First-principles data

| Crystal | Space group | Method | Remark | Result |
|---|---|---|---|---|
| Mn3Co4Ge | Cmmm | r²SCAN | another spin order may be lower | magnetic moment 13.37 μB per formula unit |
| orthorhombic Tl2MnGe2O6 | Fdd2 | PBE+U | another spin order may be lower | net moment m per formula unit 5.00 μ_B |
| monoclinic Sr6Lu17AuO32 | Pm | HSE06 | - | total spin moment per formula unit 0.00 μB |
| RhSbAs | P213 | GGA-PBE | - | total magnetic moment per formula unit 0.00 μB |
| monoclinic Li2VF6 | P2/m | r²SCAN | the magnetic order is undecided | net magnetisation 1.00 μB per formula unit |
| tetragonal CaCo2As2 | I4/mmm | GGA-PBEsol | - | net magnetic moment 1.21 μB per formula unit |
| tetragonal C6N4 | P42/mnm | HSE06 | - | net moment per formula unit 0.00 μB |
| tetragonal LaScPt | P4/nmm | r²SCAN+rVV10 | - | magnetic moment 0.00 μB per formula unit |